Calculated properties

crystal; space group; system; functional; result
rhombohedral SbScO3; R3m; -; MACE-MPA-0 (machine-learned potential); lowest optical phonon at the zone centre (negative if imaginary) 182.6 cm⁻¹
hexagonal Co2Ir; P-6m2; at the lattice parameters of Ru2Ir; DFT-r2SCAN; lowest optical phonon at the zone centre (negative if imaginary) 12.45 cm⁻¹
chalcopyrite copper aluminium ditelluride; -; -; PET-OMat-S (machine-learned potential); lowest optical phonon at the zone centre (negative if imaginary) 49.81 cm⁻¹
cubic MgZrPdAg; F-43m; -; DFT-HSE06; lowest optical phonon at the zone centre (negative if imaginary) 71.24 cm⁻¹
In4Al3P2Sb5; R3m; on the lattice of In4Al3As2Sb5; DFT-r2SCAN; lowest optical phonon at the zone centre (negative if imaginary) 24.90 cm⁻¹
rhombohedral BaSrHf2O6; R3; -; DFT-PBEsol; "lowest optical phonon at the zone centre (negative if imaginary) 102.2 cm⁻¹; mean electronic relative permittivity 4.061; long-wavelength refractive index (mean over directions) 2.015; birefringence (extraordinary less ordinary index) -0.085"
Zn2Pb3Te5; I-4m2; on the lattice of Zn2Hg3Te5; PET-OMAD-S+D3(BJ) (machine-learned potential); lowest optical phonon at the zone centre (negative if imaginary) -54.98 cm⁻¹
tetragonal NiPt5Fe2; I4/mmm; (001) in-plane biaxial strain of -2.4%; DFT-r2SCAN; lowest optical phonon at the zone centre (negative if imaginary) 61.35 cm⁻¹
tetragonal RbBrF; I4/mmm; at the lattice parameters of RbIF; PET-MAD-S 1.6 (machine-learned potential); lowest optical phonon at the zone centre (negative if imaginary) 47.11 cm⁻¹
tetragonal Ba2IrZnN; P4/mmm; ε = +2% along [110], all other strain components zero; DFT-PBEsol; lowest optical phonon at the zone centre (negative if imaginary) 24.75 cm⁻¹
monoclinic MgNbVO2F8; Cm; +2.4% axial strain in the [100] direction; HSE06+D3(BJ); lowest optical phonon at the zone centre (negative if imaginary) 52.07 cm⁻¹
rhombohedral Sb4Se3; R-3m; -2% axial strain in the [1-100] direction; r²SCAN+D3(BJ); lowest optical phonon at the zone centre (negative if imaginary) 25.35 cm⁻¹
orthorhombic Zr2AlSi2; Immm; -; MACE-MPA-0 (machine-learned potential); lowest optical phonon at the zone centre (negative if imaginary) 109.6 cm⁻¹
tetragonal RuIn3; P4_2/mnm; [001], [110] shear strain component = +3.6%; DFT-r2SCAN; lowest optical phonon at the zone centre (negative if imaginary) 47.88 cm⁻¹
orthorhombic CaHAs; Pnma; -; DFT-PBEsol; lowest optical phonon at the zone centre (negative if imaginary) 70.66 cm⁻¹
kesterite Ag2ZnSnTe4; -; (001) in-plane biaxial strain of +1.5%; SOGGA; lowest optical phonon at the zone centre (negative if imaginary) 27.65 cm⁻¹